DFT results

According to PBEsol+D3, AsAu2PSr4 in P2/m (remark: doubtful: it includes the strain energy of another functional's geometry) has a formation energy of -0.82 eV/atom.
At the SevenNet-l3i5 (machine-learned potential) level, Cr6MoNb in P4/mmm shows a shear modulus (Hill average) of 46.16 GPa, a Young's modulus (Hill average) of 130.5 GPa, an elastic constant C11 of 312.5 GPa, an elastic constant C12 of 220.5 GPa, an elastic constant C13 of 218.0 GPa and an elastic constant C33 of 322.9 GPa.